* Cr2F5 (chromium(II,III) fluoride) [C2/c]: r2SCAN+U constant-volume heat capacity (Cv, 50 K) 25.9 J/(mol K), constant-volume heat capacity (Cv, 100 K) 67.2 J/(mol K), constant-volume heat capacity (Cv, 200 K) 118.3 J/(mol K), constant-volume heat capacity (Cv, 298 K) 142.1 J/(mol K), constant-volume heat capacity (Cv, 600 K) 165.2 J/(mol K), constant-volume heat capacity (Cv, 1000 K) 170.8 J/(mol K)
* Sb2Te2S [R-3m]: r2SCAN+rVV10 constant-volume heat capacity (Cv, 50 K) 65.0 J/(mol K), constant-volume heat capacity (Cv, 100 K) 101.5 J/(mol K), constant-volume heat capacity (Cv, 200 K) 118.0 J/(mol K), constant-volume heat capacity (Cv, 298 K) 121.5 J/(mol K), constant-volume heat capacity (Cv, 600 K) 124.0 J/(mol K), constant-volume heat capacity (Cv, 1000 K) 124.5 J/(mol K)
* Y4Pt2Ga5 [P2/m]: DFT (r2SCAN) E_hull 170 meV/atom, cohesive energy Ec 4.66 eV per atom, N(EF) 0.52 per eV per atom, bare electronic specific heat coefficient γ 13.5 mJ/(mol K²), theoretical density 7.75 g/cm3, spin-orbit-corrected formation energy per atom -0.828 eV per atom
* Al1 Ca1 Cu1 Si2 [I-4m2]: DFT (r2SCAN) E_hull 33 meV/atom, cohesive energy Ec 4.15 eV per atom, N(EF) 0.24 per eV per atom, bare electronic specific heat coefficient γ 2.85 mJ/(mol K²), theoretical density 3.58 g/cm3
* Bi1 In1 S1 [C2/m]: r2SCAN+rVV10 constant-volume heat capacity (Cv, 50 K) 33.3 J/(mol K), constant-volume heat capacity (Cv, 100 K) 53.4 J/(mol K), constant-volume heat capacity (Cv, 200 K) 67.5 J/(mol K), constant-volume heat capacity (Cv, 298 K) 71.4 J/(mol K), constant-volume heat capacity (Cv, 600 K) 73.8 J/(mol K), constant-volume heat capacity (Cv, 1000 K) 74.4 J/(mol K)
* Co1 Ta5 W4 [P4/mmm]: PBEsol+DMFT electronic specific heat coefficient 16.17 mJ/(mol K²)
* Al4 Au3 La2 Mg1 [P-4m2]: DFT (r2SCAN) E_hull 20 meV/atom, cohesive energy Ec 4.15 eV per atom, N(EF) 0.47 per eV per atom, bare electronic specific heat coefficient γ 11.0 mJ/(mol K²), theoretical density 7.81 g/cm3, spin-orbit-corrected formation energy per atom -0.755 eV per atom
* Mo3 N2 [R-3m]: DFT (r2SCAN) E_hull 15 meV/atom, cohesive energy Ec 5.71 eV per atom, N(EF) 0.51 per eV per atom, bare electronic specific heat coefficient γ 6.00 mJ/(mol K²), theoretical density 9.36 g/cm3
* La3 Se4 Y1 [Pm-3m]: DFT (PBEsol) average linear CTE at 300 K 11.57 ×10⁻⁶ K⁻¹, Grüneisen parameter at 300 K 1.795, constant-pressure heat capacity (Cp) at 300 K 199.60 J/(mol K), entropy at 298.15 K 316.72 J/(mol K)
* SrCo2Zn9 [I41/amd]: DFT (r2SCAN) E_hull 65 meV/atom, cohesive energy Ec 2.17 eV per atom, N(EF) 0.44 per eV per atom, bare electronic specific heat coefficient γ 12.5 mJ/(mol K²), theoretical density 7.13 g/cm3
* Ca1 Cu6 Si2 [P4/mmm]: DFT (r2SCAN) E_hull 27 meV/atom, cohesive energy Ec 4.08 eV per atom, N(EF) 0.27 per eV per atom, bare electronic specific heat coefficient γ 5.76 mJ/(mol K²), theoretical density 6.27 g/cm3
* Fe16 Ga7 Ge1 Sc6 [Fm-3m]: r2SCAN, quasi-harmonic to first order, at constant pressure, with the electrons' part, if any heat capacity at constant pressure at 300 K (r2SCAN) 723 J/(mol K)
* Pd13In5 [C2/m]: DFT (r2SCAN) E_hull 19 meV/atom, cohesive energy Ec 4.13 eV per atom, N(EF) 0.26 per eV per atom, bare electronic specific heat coefficient γ 10.8 mJ/(mol K²), theoretical density 11.15 g/cm3
* K1 S8 Zr4 [R-3m]: r2SCAN+rVV10 E_hull 5 meV/atom, cohesive energy Ec 5.63 eV per atom, N(EF) 0.37 per eV per atom, bare electronic specific heat coefficient γ 11.4 mJ/(mol K²), theoretical density 3.10 g/cm3
* Sr2Ag12Al5 [R-3m]: DFT (r2SCAN) E_hull 18 meV/atom, cohesive energy Ec 3.13 eV per atom, N(EF) 0.28 per eV per atom, bare electronic specific heat coefficient γ 12.5 mJ/(mol K²), theoretical density 7.30 g/cm3
* As4 Cr1 Mn2 [C2/m]: DFT (r2SCAN) E_hull 81 meV/atom, cohesive energy Ec 3.36 eV per atom, N(EF) 0.31 per eV per atom, bare electronic specific heat coefficient γ 5.11 mJ/(mol K²), theoretical density 6.04 g/cm3
* Al4 Ni1 Rh1 [I422]: PBEsol+DMFT electronic specific heat coefficient 5.988 mJ/(mol K²)
* Ga1 Se1 Si1 [R-3m]: r2SCAN+rVV10 lattice vibrational entropy at 50 K 9.3 J/(mol K), lattice vibrational entropy at 100 K 29.1 J/(mol K), lattice vibrational entropy at 200 K 63.9 J/(mol K), lattice vibrational entropy at 298 K 89.1 J/(mol K), lattice vibrational entropy at 600 K 138.0 J/(mol K), lattice vibrational entropy at 1000 K 175.5 J/(mol K)
* Au2 Cd1 [Immm]: DFT (PBEsol) wavenumber of the lowest-lying optical phonon at the Brillouin zone centre (negative if imaginary) 67.11 cm-1, average linear CTE at 300 K 19.09 ×10⁻⁶ K⁻¹, Grüneisen parameter at 300 K 3.338, constant-pressure heat capacity (Cp) at 300 K 78.42 J/(mol K), entropy at 298.15 K 147.60 J/(mol K)
* Ge1 In4 Sb2 Te1 [I-42m]: r2SCAN+rVV10 constant-volume heat capacity (Cv, 50 K) 92.8 J/(mol K), constant-volume heat capacity (Cv, 100 K) 152.0 J/(mol K), constant-volume heat capacity (Cv, 200 K) 184.8 J/(mol K), constant-volume heat capacity (Cv, 298 K) 192.8 J/(mol K), constant-volume heat capacity (Cv, 600 K) 197.6 J/(mol K), constant-volume heat capacity (Cv, 1000 K) 199.2 J/(mol K)
* B2 La1 N1 Rh2 [I4/mmm]: DFT (r2SCAN) E_hull 0.0 meV/atom, cohesive energy Ec 6.39 eV per atom, N(EF) 0.15 per eV per atom, bare electronic specific heat coefficient γ 2.16 mJ/(mol K²), theoretical density 8.36 g/cm3
* FeN2 (iron dinitride) [Pnnm]: PBEsol+DMFT electronic specific heat coefficient 15.534 mJ/(mol K²)
* Cu2 Ni1 Sr8 [C2/m]: r2SCAN+rVV10 E_hull 92 meV/atom, cohesive energy Ec 2.54 eV per atom, N(EF) 0.60 per eV per atom, bare electronic specific heat coefficient γ 15.5 mJ/(mol K²), theoretical density 3.20 g/cm3
* Al1 In2 Pd1 Rh2 Zr3 [Amm2]: DFT (r2SCAN) E_hull 3 meV/atom, cohesive energy Ec 5.29 eV per atom, N(EF) 0.47 per eV per atom, bare electronic specific heat coefficient γ 9.99 mJ/(mol K²), theoretical density 8.40 g/cm3
* Cu5In [C2/m]: DFT (r2SCAN) E_hull 39 meV/atom, cohesive energy Ec 3.63 eV per atom, N(EF) 0.29 per eV per atom, bare electronic specific heat coefficient γ 4.02 mJ/(mol K²), theoretical density 9.17 g/cm3
* Ba1 Bi3 Rh1 [I4mm]: r2SCAN+rVV10 E_hull 71 meV/atom, cohesive energy Ec 3.66 eV per atom, N(EF) 0.61 per eV per atom, bare electronic specific heat coefficient γ 7.20 mJ/(mol K²), theoretical density 9.72 g/cm3, spin-orbit-corrected formation energy per atom -0.487 eV per atom
* Fe1 Hf1 Pt2 [I4/mmm]: DFT (r2SCAN) E_hull 52 meV/atom, cohesive energy Ec 6.43 eV per atom, N(EF) 0.44 per eV per atom, bare electronic specific heat coefficient γ 4.16 mJ/(mol K²), theoretical density 16.59 g/cm3, spin-orbit-corrected formation energy per atom -0.820 eV per atom
* Ge6 Mg7 Nd4 [C2/m]: DFT (r2SCAN) E_hull 0.0 meV/atom, N(EF) 0.42 per eV per atom, bare electronic specific heat coefficient γ 16.7 mJ/(mol K²), theoretical density 5.05 g/cm3
* Cu3 S2 Te2 V1 [Cmm2]: DFT (r2SCAN) constant-volume heat capacity (Cv, 50 K) 57.6 J/(mol K), constant-volume heat capacity (Cv, 100 K) 116.8 J/(mol K), constant-volume heat capacity (Cv, 200 K) 167.2 J/(mol K), constant-volume heat capacity (Cv, 298 K) 183.2 J/(mol K), constant-volume heat capacity (Cv, 600 K) 195.2 J/(mol K), constant-volume heat capacity (Cv, 1000 K) 197.6 J/(mol K)
* Mo3 Rh1 [Pm-3n]: PBEsol+DMFT electronic specific heat coefficient 12.892 mJ/(mol K²)
* Ag1 Al1 Sc1 Sn1 [Pmmm]: DFT (r2SCAN) E_hull 59 meV/atom, cohesive energy Ec 3.79 eV per atom, N(EF) 0.31 per eV per atom, bare electronic specific heat coefficient γ 2.88 mJ/(mol K²), theoretical density 6.39 g/cm3, spin-orbit-corrected formation energy per atom -0.354 eV per atom
* As2 La1 Ni4 [R-3m]: DFT (r2SCAN) E_hull 62 meV/atom, cohesive energy Ec 4.65 eV per atom, N(EF) 0.59 per eV per atom, bare electronic specific heat coefficient γ 9.66 mJ/(mol K²), theoretical density 8.16 g/cm3